DFT results

| formula | space group | theory | result |
|---|---|---|---|
| AISe | R-3m, no. 166 | DFT (r2SCAN) | unit cell volume (hexagonal axes) 270.7 Å³; number of atoms in the cell 12 |
| Al2As3In4N3 | Pmm2, no. 25 | DFT-PBEsol | unit cell volume (Z = 1) 229.4 Å³ |